crystal & symmetry & functional & result \\
\hline
Br2 Cs4 F1 H1 & P2/m, #10 & GGA-PBEsol & cell volume 291.6 Å³; number of atoms in the cell 8 \\
Fe$_2$AlO$_4$ spinel & - & r2SCAN+U & unit cell volume 570.6 Å³; number of formula units Z 8 \\
hexagonal intermetallic Re$_7$Os & P$\bar{6}$m2, No. 187 & r²SCAN & unit cell volume 116.9 Å³; number of formula units Z 1 \\
Y3AlN4 & Cm & MACE-MPA-0 (machine-learned potential) & unit cell volume (16 atoms) 256.5 Å³ \\
cubic La$_2$CuTiS$_6$ (lanthanum copper titanium sulfide) & Fm$\bar{3}$m, No. 225 & MACE-MPA-0 (machine-learned potential) & unit cell volume (Z = 4) 837.0 Å³ \\
yellow InI$_3$ & - & r2SCAN+D3(BJ) & volume of the unit cell 704.4 Å³; number of formula units Z 4; volume per atom 44.02 Å³ \\
SnGe5S2Se4 & C2/m & r²SCAN & unit cell volume 557.3 Å³; number of formula units Z 2 \\
Sc7Ge3S4 & I4/mmm & r²SCAN & volume of the conventional unit cell 537.0 Å³; number of atoms in the cell 28 \\
monoclinic Ag$_2$HfO$_3$ (silver hafnium oxide) & C2/m, No. 12 & r2SCANh & unit cell volume (Z = 4) 359.0 Å³; volume per atom 14.96 Å³ \\
rhombohedral In$_4$NPAs$_2$ & R3m, No. 160 & GFN1-xTB (tight binding) & unit-cell volume (hexagonal axes) 587.2 Å³; number of atoms in the cell 24; volume per atom 24.47 Å³ \\
AlB2-type NbB$_2$ & - & r²SCAN & unit cell volume (3 atoms) 27.66 Å³ \\
monoclinic Sr$_2$Ag$_2$ZrSe$_3$S$_2$ & C2/m, No. 12 & HSE06 & unit cell volume 488.1 Å³; number of atoms in the cell 20 \\
trigonal intermetallic Hg$_7$Ag$_2$ & P$\bar{3}$1m, No. 162 & r²SCAN & unit-cell volume (Z = 1) 203.9 Å³ \\
Au1 N2 Te1 & P$\bar{1}$, #2 & HSE06+D3(BJ) & unit cell volume (8 atoms) 201.1 Å³; volume per atom 25.14 Å³ \\
tetragonal NaSrGaTeO$_6$ & I$\bar{4}$, No. 82 & r²SCAN & volume of the unit cell 230.2 Å³; number of formula units Z 2; volume per atom 11.51 Å³ \\
hexagonal CuNbS$_2$ (copper niobium sulfide) & P6$_3$mc, No. 186 & GGA-PBE & unit cell volume 132.4 Å³; number of atoms in the cell 8 \\
tetragonal ordered In$_{0.25}$Al$_{0.75}$P & P$\bar{4}$m2, No. 115 & GFN1-xTB (tight binding) & cell volume 181.8 Å³; number of atoms in the cell 8 \\
MoMn2C & Cmcm & r²SCAN & volume of the conventional unit cell (Z = 4) 177.4 Å³ \\
trigonal TiSnPtSe$_6$ (titanium tin platinum selenide) & P312, No. 149 & r2SCAN+rVV10 & cell volume (9 atoms) 218.0 Å³ \\
As4 O1 S1 Se4 & Cm, #8 & rVV10 & unit cell volume (Z = 2) 473.4 Å³ \\
trigonal YAlTeO$_6$ & P312, No. 149 & r²SCAN & conventional cell volume (Z = 1) 106.7 Å³ \\
monoclinic Sr$_2$AuBiO$_6$ (strontium gold bismuth oxide) & C2/m, No. 12 & MACE-MPA-0 (machine-learned potential) & volume of the conventional unit cell 315.2 Å³; number of atoms in the cell 20 \\
Mo4HfSiN2 & P-6m2 & vdW-DF3-opt2 & conventional cell volume 109.1 Å³; number of formula units Z 1; volume per atom 13.64 Å³ \\
tetragonal SnIn$_2$GeN$_4$ & I$\bar{4}$2m, No. 121 & r²SCAN & conventional cell volume 241.4 Å³; number of formula units Z 2 \\